{"compound": "Ba2NiPtSe6", "space_group": "No. 164", "method": "PET-OMAD-S (machine-learned potential)", "volume of the unit cell (Z = 1) [Å³]": 243.4}
{"compound": "SrRuZnH6", "space_group": "R3m", "method": "GGA-PBEsol", "volume of the unit cell (hexagonal axes, 27 atoms) [Å³]": 282.9, "volume per atom [Å³]": 10.48}
{"compound": "TlAlPAs", "space_group": "No. 25", "method": "GGA-PBEsol", "volume of the unit cell [Å³]": 99.00, "number of atoms in the cell": 4, "volume per atom [Å³]": 24.75}
{"compound": "Ba2MgCdZn2Se6", "space_group": "No. 12", "method": "r²SCAN", "volume of the unit cell [Å³]": 623.4, "number of formula units Z": 2}